First-principles data

* tetragonal Co2WAl2 (I4/mmm): PBEsol+SOC density of states within about 0.2 eV of the Fermi level 1.425 states/eV per atom, largest spin moment on one atom 0.734 μB, largest orbital moment on one atom, in size 0.046 μB
* trigonal Hf3S2SeTe3 (P31m), 2D sheet, 2 ML: rVV10 cleavage energy 0.40 J/m²
* GaAl4P5 (Imm2): r²SCAN with spin–orbit coupling undoped conductivity over relaxation time (900 K) 0.00010 ×10¹⁸ per Ω m s
* CdIn4As4Se (R3m), Sn on In's site, site 3a at 0 0 0.4, in the growth that favours it most: r²SCAN+rVV10 with HSE06 band edges (remark: Its formation energy is below zero at every Fermi level, so either the crystal takes up this defect in bulk, or a competing phase that would limit it isn't listed) formation energy with Fermi level at valence band top (charge +1) -0.68 eV, formation energy with Fermi level at valence band top (charge 0) -0.25 eV
* YPtSb (F-43m), Y vacancy: r²SCAN with HSE06 band edges transition level above valence band (0/-1) 0.01 eV, transition level below conduction band (0/-1) 0.78 eV, transition level above valence band (-1/-2) 0.05 eV, transition level below conduction band (-1/-2) 0.74 eV, transition level above valence band (-2/-3) 0.11 eV, transition level below conduction band (-2/-3) 0.68 eV
* NbAu3Zn2 (P4/mmm): r2SCAN interband ε2 (0.5 eV) 94, interband ε2 (0.75 eV) 65, interband ε2 (1 eV) 39, interband ε2 (1.25 eV) 22, interband ε2 (1.5 eV) 12, interband ε2 (2 eV) 14
* cubic Ni6GaGe (Fm-3m): r2SCAN permittivity at 633 nm (ε1) -13, permittivity at 633 nm (ε2) 28
* orthorhombic ordered YIn2.5Ga0.5 (Pbam): r2SCAN bulk modulus 62 GPa
* trigonal CaIrAsO6 (P-31c): r2SCAN volume 12.2 Å³ per atom
* RbTaCl6 (C2/c): r²SCAN+rVV10 mean Bader basin volume (Rb) 27.7 Å³, mean Bader basin volume (Ta) 10.7 Å³, mean Bader basin volume (Cl) 29.2 Å³
* tetragonal ordered Ge0.25Si0.75 (P-4m2), Va_Si, Wyckoff 1c, x = 0.5, y = 0.5, z = 0.5, in the chemical potential limit that most favors the defect: r²SCAN with HSE06 band edges (remark: further charges may be stable) formation energy with Fermi level in mid gap 3.81 eV
* Sr3Rh2Cu (R-3c), neutral Cu interstitial, 24-atom cell: r²SCAN+SOC density of states within about 0.4 eV of the Fermi level 0.553 states/eV per atom
* monoclinic SrHCl3 (P21/c): r2SCAN shear modulus 11.1 GPa, Young's modulus 29.3 GPa, Poisson ratio 0.32, density 2.70 g/cm³, hydrostatic bulk modulus 26.8 GPa, universal anisotropy index 0.64
* rhombohedral In2Al3AsP4 (R3m), (0001) plane strained biaxially by +1.6%: MACE-MPA-0 (machine-learned potential) volume 23.9 Å³ per atom
* rhombohedral Ca3Ni7B2 (R-3m): HSE06 with spin–orbit coupling undoped carriers of each sign (300 K) 7e+20 per cm³, undoped carriers of each sign (600 K) 8e+20 per cm³, undoped carriers of each sign (900 K) 9.5e+20 per cm³
* hexagonal Eu(SH)I (P63mc): r²SCAN+rVV10 other spins edge below the valence band top 2.96 eV, other spins edge above the conduction band bottom 0.32 eV
* trigonal Ca3NbSn2O9 (P-3m1): r2SCAN formation energy -2.48 eV per atom
* Ti8V2Co (C2/m): r2SCAN net magnetic moment 0.00 μB per atom
* orthorhombic CuScHfSe4 (Imma), mobile electrons: HSE06 with spin–orbit coupling Seebeck coefficient at 900 K (doping 1e+18 per cm³) -128 μV/K, Seebeck coefficient at 900 K (doping 1e+19 per cm³) -274 μV/K, Seebeck coefficient at 900 K (doping 1e+20 per cm³) -144 μV/K
* ScZr3Ir2 (Pmc21): r2SCAN absorption of a small sphere in water (400 to 700 nm) 12 μm²/μm³, absorption of a small sphere in water (700 to 1350 nm) 5.5 μm²/μm³
* tetragonal Y5Ga2Sn (I4/mcm): r2SCAN density 5.46 g/cm³
* Pb2Ge(SeO3)4 (P21/c): r2SCAN formation energy -1.13 eV per atom
* monoclinic NH4La(SO4)2 (P21/m): r2SCAN quadrupole coupling size (La) 58.9 MHz, highest NQR line (La) 12.0 MHz
* monoclinic BS2 (P21/c), Va_B, 4e (0.02, 0.13, 0.25): r²SCAN+rVV10 with HSE06 band edges emission width at 300 K (electron capture at charge 0) 0.39 eV